NiCoSi₄ [C2/m, No. 12] | PBEsol | unit cell volume (Z = 4) 303.3 Å³
Mo₂ThGe₂C [P4/mmm, No. 123] | r2SCAN+rVV10 | volume of the unit cell (6 atoms) 98.88 Å³ | volume per atom 16.48 Å³
ordered Hf₂Nb₂Al₀.₅In₀.₅ [Cmmm, No. 65] | PET-OMat-S (machine-learned potential) | unit cell volume 398.9 Å³ | number of atoms in the cell 20 | volume per atom 19.94 Å³
K2TlGdI6 [C2] | r2SCAN+rVV10 | unit-cell volume 916.2 Å³ | number of atoms in the cell 20
monoclinic terbium oxyhydroxide | r2SCAN | conventional cell volume (8 atoms) 89.52 Å³
Pb₃Ga₂La₂ [C2/m, No. 12] | r2SCAN | volume of the conventional unit cell 809.5 Å³ | number of atoms in the cell 28
Sn₃In₃Cd₂O₁₂ [I2₁3, No. 199] | r2SCAN | unit-cell volume (Z = 4) 1062 Å³
Co₃Ti₃Ge₂Si [P6̄, No. 174] | PET-OMAD-S (machine-learned potential) | unit cell volume 117.2 Å³ | number of formula units Z 1
GaTlO₂ [Ima2, No. 46] | r2SCAN | unit cell volume 251.2 Å³ | number of atoms in the cell 16
Cu4O [C2/c] | r2SCAN | volume of the unit cell 892.8 Å³ | number of formula units Z 16 | volume per atom 11.16 Å³
Pb2ZrSiO6 [Amm2] | PBE | cell volume V (20 atoms) 277.5 Å³ | volume per atom 13.88 Å³
Ti₃AlKO₈ [Cm, No. 8] | r2SCAN | cell volume V (Z = 2) 293.3 Å³
RhLaSb [Pnma, No. 62] | r2SCAN | unit cell volume (12 atoms) 282.0 Å³
PdFe₄Zr [F4̄3m, No. 216] | HISS | cell volume 350.1 Å³ | number of atoms in the cell 24 | volume per atom 14.59 Å³
PbZnCu₄ [P1̄, No. 2] | PBEsol | unit cell volume 86.44 Å³ | number of formula units Z 1 | volume per atom 14.41 Å³
FeBiSr₂O₆ [I4/m, No. 87] | r2SCAN+U | unit cell volume (20 atoms) 264.6 Å³